r2SCAN with HSE06 band edges predicts that Hf₃Si₂/Si(100), with segregated Ga (remark: this method failed its lab check) has an n-SBH of 0.29 eV and a p-SBH of 0.83 eV.
r2SCAN+rVV10 with HSE06 band edges predicts that Fe(110) on La-ended La2SiO5(010) (X1 oxyorthosilicate structure) has an n-SBH of 2.21 eV.
r2SCAN with HSE06 band edges gives Ni₅Ga₃/InP(100) (remark: this method failed its lab check) an n-SBH of 0.43 eV and a p-SBH of 0.91 eV.
r2SCAN with HSE06 band edges predicts that TaAl₃/3C-SiC(100) (remark: this method failed its lab check) has an n-SBH of 0.39 eV and a p-SBH of 1.84 eV.
r2SCAN+rVV10 with HSE06 band edges predicts that Cu₃Al(100) (Pmmn)/CoF₂(100) (P4₂/mnm) (remark: this method failed a lab check: a barrier's change between two metals on one substrate) has an n-SBH of 2.65 eV and a p-SBH of 2.31 eV.
r2SCAN gives palladium substitution for tungsten at the WSi₂(110)/Si(111) interface (1.95×10¹⁴ per cm²) (remark: another sort of site lies lower; an idealized interface; this method failed its lab check) a Schottky barrier height for electrons, φ_Bn of 0.31 eV and a p-type Schottky barrier height of 0.47 eV.
r2SCAN with HSE06 band edges gives Ti₃Rh₅/AlP(001) (remark: this method failed its lab check) an n-SBH of 0.70 eV and a p-SBH of 1.56 eV.
r2SCAN with HSE06 band edges gives ErSb on BeTe(001) (remark: this method failed a lab check: a barrier's change between two contacts on one III–V crystal; this method failed a lab check: a barrier's change between two nitrides or other such compounds on Si or Ge; 4f levels left out) an n-SBH of 2.03 eV and a p-SBH of 0.38 eV.